First-principles data

According to r²SCAN+rVV10, tetragonal Bi2OS2 (P4/nmm) has a volume of the conventional unit cell of 216.8 Å³ and a number of formula units Z of 2.
At the MACE-MPA-0 (machine-learned potential) level, rhombohedral MgSc2HfO6 (magnesium scandium hafnium oxide) (R3) shows a volume of the conventional unit cell (hexagonal axes, 30 atoms) of 356.1 Å³ and a volume per atom of 11.87 Å³.
At the optB88-vdW level, Ba2RhAgN (P4/mmm) shows a volume of the conventional unit cell (5 atoms) of 130.7 Å³.
According to optB88-vdW, cubic Cu7Te (copper telluride) (Fm-3m) has a volume of the conventional unit cell of 440.6 Å³ and a number of atoms in the cell of 32.
At the GGA-PBEsol level, tetragonal MgPbSSe (P-4m2) shows a volume of the conventional unit cell (Z = 2) of 240.3 Å³.
According to GGA-PBEsol, Nb2AsP (Pc) has a volume of the conventional unit cell of 130.8 Å³, a number of atoms in the cell of 8 and a volume per atom of 16.35 Å³.
At the r²SCAN level, Y4Pt7Ga6 (Im-3m) shows a volume of the conventional unit cell (Z = 2) of 624.9 Å³.
According to r²SCAN+rVV10, TaPtNi2 (P4/mmm) has a volume of the conventional unit cell (Z = 1) of 52.81 Å³ and a volume per atom of 13.20 Å³.